Simulation summary

[a learned potential, quasi-harmonic to first order, on a structure that the potential relaxed and DFT didn't] La5Ni2Ru3 (I213, #199): MLIP-predicted CLTE at T = 300 K, averaged over the three axes = 9.7 ×10⁻⁶ K⁻¹, linear thermal expansivity α averaged over 300–1000 K with a machine-learned force field = 9.8 ×10⁻⁶ K⁻¹, Grüneisen γ (300 K, ML potential) = 1.20, (∂P/∂T)_V at 300 K from a machine-learned interatomic potential = 2.13 MPa/K, lattice thermal expansion coefficient (1/a)(da/dT) at 300 K with an ML potential = 9.7 ×10⁻⁶ K⁻¹, b-axis CTE at 300 K (ML potential) = 9.7 ×10⁻⁶ K⁻¹
[r2SCAN+rVV10] AlNa3P2 (Ibam, #72): ρ = 1.99 g/cc, formation energy ΔE_cp relative to the most competing phases = -62 meV/atom, cohesive energy = 3.01 eV/atom [expt.: density = 1.94 g/cm³ (orthorhombic, calculated from X-ray cell)]
[HSE06@PBE] C (Fd-3m), +2% biaxial strain in the (001) plane, other dimensions held: calculated band gap = 4.63 eV [expt.: unstrained C (diamond, Fd-3m): band gap = 5.48 eV (298 K)]
[DFT-r2SCAN] BaPbSn4 (P6/mmm): average volume per atom = 31.1 Å^3/atom
[DFT-PBEsol] CHf2Ru (P63/mmc, #194), constrained to the Ti2RuC lattice: ρ_ab (phonon-limited, 300 K) = 16.41 μΩ cm, ρ_ph(300 K) along c = 15.79 μΩ cm, electron-phonon coupling parameter = 0.493, average distance an electron travels between collisions at 300 K = 6.249 nm
[DFT-HSE06] Hf2O6SrYb (R3, #146): calculated minimum direct energy gap = 2.19 eV
[PBEsol with the coupling to phonons] CaCd2 (P63/mmc, #194): Sommerfeld coefficient = 4.13 mJ/(mol K²)
[DFT-PBEsol] hexagonal diamond Si (P63/mmc), +1% uniaxial strain along [11-20] (remark: doubtful: the gap is so narrow that the bands may be crossed or inverted): calculated smallest direct gap = 0.845 eV [expt.: unstrained Si (phase not stated): smallest direct gap = 3.4 eV (4 K)]